DFT results

* triclinic Ba4Mn4VO3(PO4)(P2O7)3 [No. 1]: r2SCAN+U volumetric mass density 4.17 g/cm³, E_compound − E_competing phases 1 meV atom⁻¹
* cubic SnN2 [No. 205]: r2SCAN meta-GGA volumetric mass density 7.40 g/cm³, E_compound − E_competing phases 358 meV atom⁻¹, cohesive energy per atom 3.93 eV/atom
* orthorhombic RbAu3Cd5 [No. 63]: r2SCAN meta-GGA volumetric mass density 9.07 g/cm³, E_compound − E_competing phases 21 meV atom⁻¹, cohesive energy per atom 2.04 eV/atom, DOS at the Fermi level 0.35 per eV per atom
* monoclinic Tl4PaNp3O12 [No. 12]: r2SCAN meta-GGA volumetric mass density 9.93 g/cm³
* BaMgTaN3 [P21/c], no spin: r2SCAN meta-GGA volumetric mass density 6.47 g/cm³, cohesive energy per atom 5.63 eV/atom
* Ba2YNbO6 [I4/m]: r2SCAN meta-GGA volumetric mass density 6.08 g/cm³ [lab value: Ba2YNbO6 (Fm-3m): density 6.11 g/cm³]
* orthorhombic Cu8Bi [No. 51]: r2SCAN meta-GGA volumetric mass density 9.41 g/cm³, E_compound − E_competing phases 29 meV atom⁻¹, cohesive energy per atom 3.69 eV/atom, DOS at the Fermi level 0.30 per eV per atom
* glassy B34Co40Fe26: r2SCAN meta-GGA (remark: a learned potential made the glass) gravimetric density 7.569 g/cm³, average atomic coordination 11.88, average bond distance 2.351 angstrom, formation energy per atom (E_form) -0.043 eV/atom
* CaAl2TeO6 [C2/c]: r2SCAN meta-GGA volumetric mass density 4.00 g/cm³
* tetragonal ordered In0.8Ga0.2As [No. 82]: r2SCAN meta-GGA volumetric mass density 5.509 g/cm³, average nearest-neighbor distance 2.552 angstrom, unit-cell parameter a 9.511 angstrom, c-axis length 6.021 angstrom, mean distance d_avg of the 4 nearest atoms from the As site 2.608 angstrom
* trigonal ZrGe2N4 [No. 164]: r2SCAN meta-GGA volumetric mass density 5.66 g/cm³, cohesive energy per atom 5.27 eV/atom
* tetragonal W5Si3 (pentatungsten trisilicide) [No. 129]: r2SCAN meta-GGA volumetric mass density 14.37 g/cm³, E_compound − E_competing phases 2 meV atom⁻¹, cohesive energy per atom 6.91 eV/atom, DOS at the Fermi level 0.25 per eV per atom [lab value: W5Si3 (W5Si3-type, D8m, I4/mcm): density 14.56 g/cm³ (X-ray)]
* rhombohedral Cd3ClF5 [No. 166]: r2SCAN+rVV10 volumetric mass density 5.83 g/cm³, E_compound − E_competing phases 2 meV atom⁻¹, cohesive energy per atom 3.43 eV/atom
* L12 yttrium trialuminide: r2SCAN meta-GGA volumetric mass density 3.69 g/cm³, E_compound − E_competing phases 29 meV atom⁻¹, cohesive energy per atom 4.16 eV/atom, DOS at the Fermi level 0.27 per eV per atom [lab value: YAl3 (phase not stated): density 3.613 g/cm³ (X-ray density)]
* monoclinic C12H10CdCl2N6S2 [No. 13]: r2SCAN+rVV10 volumetric mass density 1.97 g/cm³
* CaBeGe [P63/mmc]: r2SCAN meta-GGA volumetric mass density 3.47 g/cm³, E_compound − E_competing phases 22 meV atom⁻¹, cohesive energy per atom 3.74 eV/atom, DOS at the Fermi level 0.28 per eV per atom